Compound & Symmetry & System & Theory & Result \\
\hline
BaGeTe3 & C2/m & - & r²SCAN+rVV10 & DOS-weighted average of E − E_VBM over occupied Te 5s states -10.53 eV; occupation n_5p per Te atom 4.6; DOS-weighted average of E − E_VBM over occupied Te 5p states -1.98 eV \\
As2 Ca1 Cu2 & I4/mmm, No. 139 & - & r²SCAN & avg. Bader charge (Ca) 1.45 e; avg. Bader charge (Cu) 0.12 e; avg. Bader charge (As) -0.85 e \\
magnesia & - & B-B pair (B_{Mg}–B_{Mg}) & HSE & binding energy of the complex (Fermi level at the valence band maximum, energy released on pairing) 0.73 eV; binding energy of the complex (Fermi level in the middle of the gap, energy released on pairing) 0.73 eV; binding energy of the complex (neutral pair from neutral constituents, energy released on pairing) 4.67 eV \\
Co1 Ru5 V4 & P4/mmm, No. 123 & - & r²SCAN & occupation n_3d per V atom 3.8; occupied V 3d band center relative to the Fermi level -2.78 eV; occupation n_3d per Co atom 7.6; occupied Co 3d band center relative to the Fermi level -2.94 eV; occupation n_4d per Ru atom 7.3; occupied Ru 4d band center relative to the Fermi level -3.43 eV \\
Ag4Zn3Al2 & P-1 & (010) surface & r²SCAN & surface formation energy 1.00 J m⁻² \\
Ni2 O7 Y2 & Fd-3m, No. 227 & - & r²SCAN+U & principal EFG component Vzz at the Y site -13.4 ×10²¹ V/m²; asymmetry parameter η of the Y EFG tensor 0.00; principal EFG component Vzz at the Ni site 1.96 ×10²¹ V/m²; asymmetry parameter η of the Ni EFG tensor 0.00; absolute value of eQV_zz/h at the nickel nucleus 7.66 MHz; highest NQR transition frequency for Ni 3.83 MHz \\
Bi1 In1 Ti3 & I4/mmm, No. 139 & - & r²SCAN+rVV10 & heat of formation -0.26 eV per atom \\
Ge1 P1 Se1 & Pnna, No. 52 & - & HSE & calculated bandgap in the monolayer limit 2.63 eV \\
SrFe12O19 & P63/mmc & - & RPBE & Fe spin moment 3.64 Bohr magnetons; O spin moment 0.41 Bohr magnetons \\
Mg2Si2As3P & C2 & Nb on Si's site, in the growth that favours it most & r²SCAN with HSE06 band edges & formation energy at the VBM for charge state +1 1.63 eV; formation energy at the VBM for charge state 0 2.41 eV; formation energy at the VBM for charge state -1 4.07 eV; formation energy at the VBM for charge state -2 6.67 eV \\
magnesium orthotellurate & R3, No. 146 & N-for-O substitution, 9b site (0.04, 0.7, 0.77) & r²SCAN with HSE06 band edges & number of unpaired electrons (q = +1) 2; number of unpaired electrons (q = 0) 1; number of unpaired electrons (q = -1) 0.00 \\
Ra2LaCu2TaO8 & P4/mmm & - & r²SCAN+U & mean Ra Bader volume 24.4 Å^3; mean La Bader volume 17.2 Å^3; mean Cu Bader volume 10.6 Å^3; mean Ta Bader volume 8.8 Å^3; mean O Bader volume 12.7 Å^3 \\
La6Mg5Sb & Cmmm & - & r²SCAN & C44 33.8 GPa; C55 36.0 GPa; C66 9.9 GPa \\
Na3Sc2InO6 & C2/m & - & r²SCAN & energy above the hull (EAH) 20 meV/atom; E_coh 5.24 eV per atom; crystallographic density Dx 4.30 g/cm^3 \\
Sb2 Ti6 V1 & P-62m, No. 189 & - & r²SCAN & shortest Ti–V bond length 2.49 Å; shortest Ti–Sb bond length 2.82 Å \\
C7H16F3NO3S & P-1 & - & r²SCAN+rVV10 & shortest H–N bond length 1.03 Å; shortest C–H bond length 1.09 Å; shortest C–F bond length 1.33 Å; shortest O–S bond length 1.44 Å \\